| Crystal | Space group | System | Method | Remark | Result | experimental value |
|---|---|---|---|---|---|---|
| F6 Ga1 Sr1 | R-3m, #166 | - | hybrid DFT (HSE06) | - | calculated single-spin-channel band gap 9.40 eV | - |
| FeSi | Pm-3m | +1% biaxial strain in the (110) plane | DFT (r2SCAN) | - | lowest zone-center optical phonon frequency (negative if imaginary) 306.6 1/cm | - |
| In1 Mg1 Ni1 Rh1 | F-43m, #216 | - | DFT (r2SCAN) | - | μ_Ni 0.21 μ_B; μ_Rh 0.09 μ_B | - |
| Li(H2SeO3)(HSeO3) | Pc | - | DFT (r2SCAN) | - | rms vibrational amplitude of lithium along a single axis at T = 0 K 0.094 Å; rms vibrational amplitude of hydrogen along a single axis at T = 0 K 0.128 Å; rms vibrational amplitude of selenium along a single axis at T = 0 K 0.043 Å; rms vibrational amplitude of oxygen along a single axis at T = 0 K 0.068 Å | - |
| Al2 O5 Si1 | Pnnm, #58 | at T = 300 K | DFT (r2SCAN) | - | Λ_median of heat-carrying phonons 47 nm; median vg (heat carriers) 5.0 km/s; median heat-carrier lifetime 8.3 ps | - |
| Ag1 Cs1 Te2 Tl1 | C2/m, #12 | - | r2SCAN+rVV10 | - | Fermi-level DOS including spin-orbit effects 0.15 per eV per atom | - |
| Al1 Hg2 Li1 S4 | I-4, #82 | - | r2SCAN shifted to the HSE06 gap | - | refractive index perpendicular to the c axis at 589 nm 2.59; refractive index at 589 nm for light polarized along c 2.52 | - |
| Co(AsF6)2 | P-1 | - | r2SCAN+U+rVV10 | - | net spin moment 0.00 μ_B/atom | - |
| YH2IO6 | P1 | - | a learned potential, on a structure that the potential relaxed and DFT didn't | - | equilibrium volume V0 from ML force field relaxation only (no DFT relaxation) 11.52 Å³ per atom; MLFF formation energy E_form of the MLFF-optimised structure without DFT re-optimisation -1.437 eV per atom; energy relative to competing phases from a machine-learning potential, on a geometry optimized with the potential but not with DFT 96 meV per atom | - |
| C2 Cu1 K1 | P4_2/mmc, #131 | - | DFT (r2SCAN) | - | electric field gradient (EFG) Vzz at potassium nuclei 0.43 ×10²¹ V/m²; potassium electric field gradient (EFG) asymmetry parameter 0.00; magnitude of CQ(K) 0.625 MHz; frequency of the uppermost K NQR line 0.312 MHz; electric field gradient (EFG) Vzz at copper nuclei -19.0 ×10²¹ V/m²; copper electric field gradient (EFG) asymmetry parameter 0.12 | - |
| As2 Ba2 Ir2 N1 | P-1, #2 | - | DFT (r2SCAN) | - | C11 109 GPa; C12 57.0 GPa; C13 62.6 GPa; C22 150 GPa; C23 41.5 GPa; C33 95.8 GPa | - |
| Ag1 Al1 Cd3 Ga5 N6 | P3m1, #156 | - | DFT (r2SCAN) | - | density ρ 6.91 g/cm3; atomization energy per atom 3.81 eV per atom; total density of states (TDOS) at EF 0.086 per eV per atom | - |
| V5Ru6As | Immm | - | DFT (r2SCAN) | - | avg. Bader vol. (V) 9.5 Å3; avg. Bader vol. (Ru) 16.7 Å3; avg. Bader vol. (As) 13.5 Å3 | - |
| Ag1 Nb1 Ru2 | P4/mmm, #123 | - | PET-OMat-S (machine-learned potential) | without LO-TO splitting | maximum zone-center phonon frequency (no LO-TO splitting) 217 1/cm | - |
| Br8 Hg1 Mn4 | R-3m, #166 | - | r2SCAN+U+rVV10 | - | magnitude of the Mn spin magnetic moment with spin-orbit coupling 4.57 μ_B; total spin magnetization with SOC 20.00 μB per formula unit | - |
| Ba5 Br5 Ge1 | C2/m, #12 | - | r2SCAN+rVV10 | - | barium 5d density of states at the Fermi energy per eV per barium atom 0.61; germanium 4s density of states at the Fermi energy per eV per germanium atom 0.001; germanium 4p density of states at the Fermi energy per eV per germanium atom 0.080; bromine 4p density of states at the Fermi energy per eV per bromine atom 0.018 | - |
| La1 Te3 Y1 | Cmcm, #63 | point defect Mg_Y, defect formation energy minimized over growth conditions | r2SCAN+rVV10 with HSE06 band edges | - | E_form at the VBM (q = 0) 0.65 eV; E_form at the VBM (q = -1) 0.66 eV | - |
| Mg1 S4 Sn5 Te2 | P3m1, #156 | - | DFT (PBEsol) | - | ΔEf -0.35 eV per atom | - |
| C2 Pt1 U2 | I4/mmm, #139 | - | DFT (r2SCAN) | - | ρλ along the worst axis 50.9 ×10⁻¹⁶ Ω m²; spin polarization of the current -39 % | - |
| Fe1 O4 Ta1 | P2/c, #13 | - | r2SCAN+U | - | Fe rms displacement from equilibrium along a, ⟨u_a²⟩^(1/2), at 298 K 0.065 Å; Fe rms displacement from equilibrium along b, ⟨u_b²⟩^(1/2), at 298 K 0.067 Å; root-mean-square displacement of iron along the c axis at 298 K 0.062 Å; Ta rms displacement from equilibrium along a, ⟨u_a²⟩^(1/2), at 298 K 0.058 Å; Ta rms displacement from equilibrium along b, ⟨u_b²⟩^(1/2), at 298 K 0.056 Å; root-mean-square displacement of tantalum along the c axis at 298 K 0.054 Å | - |
| Eu1 Ho2 S4 | Pnma, #62 | - | DFT (r2SCAN) | 4f levels left out | energy above hull (E_hull) 0.0 meV per atom; density ρ 6.09 g/cm3; M_tot (excl. Ho 4f) 0.00 μB per formula unit | - |
| C6H4BCl3N2Te | C2/m, #12 | - | r2SCAN+D3(BJ)+SOC | - | calculated band-gap energy 1.33 eV | - |
| Ag1 Cu1 Ge1 Hg1 S4 | I-4, #82 | - | rSCAN | - | ΔEf -0.36 eV per atom | - |
| Bi1 Nb1 O4 | C2/c, #15 | - | r2SCAN+D3(BJ)-ATM | - | calculated widest band gap in the vicinity of the Fermi level 2.904 eV; calculated HOMO-LUMO energy gap ΔEHL 2.904 eV | Bi1 Nb1 O4 (phase not stated): band gap 2.6 eV |
| La2 O7 Pd2 | Fd-3m, #227 | - | hybrid DFT (HSE06) | - | calculated Eg^dir 2.56 eV | - |
| Ag1 F8 Li2 Sn1 | Cmmm, #65 | - | DFT (r2SCAN) | - | electric field gradient (EFG) Vzz at tin nuclei -6.52 ×10²¹ V/m²; tin electric field gradient (EFG) asymmetry parameter 0.73 | - |
| Cl6 Na1 Np1 | C2/m, #12 | - | r2SCAN+rVV10 | - | Bader partial charge averaged over Na sites 0.89 e; Bader partial charge averaged over Np sites 2.38 e; Bader partial charge averaged over Cl sites -0.55 e | - |
| Hf2 Mg1 O5 | Cmcm, #63 | point defect V_Mg, defect formation energy minimized over growth conditions | r2SCAN with HSE06 band edges | - | formation energy with the Fermi level at midgap 1.24 eV | - |
| Cs1 H1 O8 P2 Zn2 | Cmce, #64 | hole transport | r2SCAN + spin-orbit coupling | The holes are so heavy that they may hop rather than move in bands, which the calculation assumes | S at carrier concentration 1e+18 cm⁻³ and T = 300 K 729 μV/K; S at carrier concentration 1e+19 cm⁻³ and T = 300 K 531 μV/K; S at carrier concentration 1e+20 cm⁻³ and T = 300 K 335 μV/K; S at carrier concentration 1e+21 cm⁻³ and T = 300 K 155 μV/K | - |
| rock salt SrS | - | - | a fit to the RPA's screening (on r2SCAN's bands) | - | range-separation parameter μ 1.25 Å⁻¹ | - |
| Cd2 P4 Si1 Sn1 | I-4, #82 | - | hybrid DFT (HSE06) | - | calculated Eg^dir 1.96 eV; calculated band gap with SOC 1.95 eV | - |
| In2 Ti5 | C2/m, #12 | - | DFT (r2SCAN) | - | C44 101 GPa; C55 44.3 GPa; C66 81.5 GPa; C15 -8.8 GPa; C25 -19.1 GPa; C35 9.7 GPa | - |